Formula  Space group  Functional  Remark  Largest atomic moment [μB]  Magnetisation [T]  Lead of parallel spins over the best other order [meV per magnetic atom]
Cs3MnCl5  I4/mcm  r2SCAN+U+rVV10  the magnetic order is undecided  4.30  0.00  0.0
Nb2O5V  P21, #4  r2SCAN+U  -  2.08  0.00  -67